First-principles data

- Sc2Co2Sn (#71): r²SCAN unscreened plasma energy of free electrons 3.10 eV, least unscreened plasma energy over polarisations 1.97 eV, lowest plasmon 14.18 eV, sunlight absorbed by an opaque piece 45 %, daylight through a 10 nm film 23 %, width of hyperbolic range 0.00 eV